Calculated properties

ZrTiW2C3 (Cm)
functional: PBEsol
unit cell volume (Z = 2): 166.8 Å³
volume per atom: 11.91 Å³

V<sub>3</sub>Cd<sub>3</sub>RbO<sub>11</sub> (P2<sub>1</sub>/c, #14)
functional: r2SCAN
cell volume V: 1025 Å³
number of atoms in the cell: 72

Ca(BrO3)2·H2O (P21/c)
functional: r2SCAN
volume of the unit cell: 619.7 Å³
number of atoms in the cell: 48

Ga<sub>3</sub>InGe<sub>4</sub>O<sub>14</sub> (R-3m, #166)
functional: MACE-MPA-0 (machine-learned potential)
unit-cell volume (hexagonal axes, 66 atoms): 673.0 Å³
volume per atom: 10.20 Å³